compound, space group, functional, result
Ta3CN2, Amm2, DFT (PBEsol), volume of the unit cell (12 atoms) 137.4 Å³
Mg2NiAgSb2, I-4c2, DFT (PBE), volume of the unit cell 990.2 Å³; number of formula units Z 8
BeCd3O4, P3m1, SevenNet-l3i5 (machine-learned potential), volume of the unit cell 116.6 Å³; number of atoms in the cell 8; volume per atom 14.57 Å³
La2Pd3Ga2, Cmcm, DFT (r2SCAN), volume of the unit cell (28 atoms) 593.3 Å³; volume per atom 21.19 Å³
RbPd2O4, P2/m, DFT (r2SCAN), volume of the unit cell 229.9 Å³; number of atoms in the cell 14
LuNi7O12, Im-3, DFT (r2SCAN), volume of the unit cell (40 atoms) 363.6 Å³
ThClF3, C2/m, r²SCAN+rVV10, volume of the unit cell (20 atoms) 314.2 Å³
CaLaPt4, C2/m, SG4, volume of the unit cell (12 atoms) 259.5 Å³
CdP2, I4122, r²SCAN+rVV10, volume of the unit cell 264.5 Å³; number of atoms in the cell 12; volume per atom 22.04 Å³
La2MgVO6, P21/c, r²SCAN+U, volume of the unit cell 241.2 Å³; number of atoms in the cell 20
MoWN2, P3m1, DFT (r2SCAN), volume of the unit cell (12 atoms) 122.5 Å³
Pd4Cu3, R3, DFT (r2SCAN), "volume of the unit cell (hexagonal axes, 21 atoms) 285.0 Å³"